Computed values

* C14H14Cl2N2O4 in P21: r2SCAN+rVV10 energy above the ground-state hull 249 meV/atom, cohesive energy E$_c$ 4.87 eV/atom, D$_{calc}$ 1.56 g/cm³
* Br$_2$PaSe in P2$_1$/m: r2SCAN+rVV10 energy above the ground-state hull 75 meV/atom, cohesive energy E$_c$ 4.73 eV/atom, D$_{calc}$ 5.68 g/cm³, ΔE$_f$ with SOC -1.589 eV/atom
* F$_6$PuRb$_2$ in P$\bar{3}$m1: r2SCAN energy above the ground-state hull 43 meV/atom, cohesive energy E$_c$ 4.64 eV/atom, D$_{calc}$ 5.32 g/cm³, ΔE$_f$ with SOC -3.533 eV/atom
* CeZnB5O10 in P21/c: r2SCAN+U energy above the ground-state hull 0.0 meV/atom, D$_{calc}$ 4.41 g/cm³
* Na2CdPdF6 in P21/c: r2SCAN energy above the ground-state hull 66 meV/atom, cohesive energy E$_c$ 3.58 eV/atom, D$_{calc}$ 4.39 g/cm³
* SrMgF4 in Cmc21: r2SCAN energy above the ground-state hull 18 meV/atom, cohesive energy E$_c$ 5.19 eV/atom, D$_{calc}$ 3.92 g/cm³; vs lab value: SrMgF4 (Cmcm): density 3.9 g/cm³ (X-ray density, X-ray powder diffraction)
* BaCl$_6$Pb$_2$ in P$\bar{3}$1m: r2SCAN+rVV10 energy above the ground-state hull 102 meV/atom, cohesive energy E$_c$ 3.70 eV/atom, D$_{calc}$ 4.14 g/cm³, ΔE$_f$ with SOC -1.813 eV/atom
* Pb2MnNpS5 in Cmc21: r2SCAN energy above the ground-state hull 28 meV/atom, cohesive energy E$_c$ 4.26 eV/atom, D$_{calc}$ 6.45 g/cm³, ΔE$_f$ with SOC -1.085 eV/atom
* Br$_6$InSrTm in P$\bar{3}$1c: r2SCAN+rVV10 (remark: 4f levels left out) energy above the ground-state hull 40 meV/atom, D$_{calc}$ 4.32 g/cm³
* C18H32N8O6PtS4 in P-1: r2SCAN+rVV10 energy above the ground-state hull 190 meV/atom, cohesive energy E$_c$ 4.44 eV/atom, D$_{calc}$ 1.94 g/cm³, ΔE$_f$ with SOC -0.276 eV/atom
* C12H10CuIN6 in P-1: r2SCAN+rVV10 energy above the ground-state hull 248 meV/atom, cohesive energy E$_c$ 4.97 eV/atom, D$_{calc}$ 2.27 g/cm³, ΔE$_f$ with SOC 0.039 eV/atom
* CaCl$_6$Cs$_2$Ge in Fm$\bar{3}$m: r2SCAN+rVV10 energy above the ground-state hull 30 meV/atom, cohesive energy E$_c$ 3.69 eV/atom, D$_{calc}$ 3.26 g/cm³
* cubic perovskite O$_3$SiSr: r2SCAN energy above the ground-state hull 278 meV/atom, cohesive energy E$_c$ 5.99 eV/atom, D$_{calc}$ 5.55 g/cm³; vs lab value: O3SiSr (hexagonal O3SiSr): density 3.65 g/cm³ (single crystal)
* AgAsCl$_6$Rb$_2$ in Fm$\bar{3}$m: r2SCAN+rVV10 energy above the ground-state hull 8 meV/atom, cohesive energy E$_c$ 3.02 eV/atom, D$_{calc}$ 3.50 g/cm³
* BaCoO$_8$P$_2$ in C2/m: r2SCAN+U energy above the ground-state hull 79 meV/atom, D$_{calc}$ 4.21 g/cm³
* Cl$_4$K$_2$Ra in Cmcm: r2SCAN+rVV10 energy above the ground-state hull 62 meV/atom, cohesive energy E$_c$ 3.77 eV/atom, D$_{calc}$ 3.23 g/cm³, ΔE$_f$ with SOC -2.517 eV/atom